DFT results

| Crystal | Symmetry | Theory | Minimum optical phonon frequency ω_min at the Γ point (imaginary modes negative) [cm-1] | Direction-averaged lattice contribution to the thermal conductivity at room temperature [W m-1 K-1] | Lattice thermal conductivity κ⊥ (normal to c) at room temperature [W m-1 K-1] | Lattice thermal conductivity κL along c at room temperature [W m-1 K-1] | Tr(κL)/3 at room temperature with zero isotopic mass variance [W m-1 K-1] |
|---|---|---|---|---|---|---|---|
| Ca2PI | R3m | DFT-r2SCAN | 56.39 | 2.169 | 2.699 | 1.110 | 2.179 |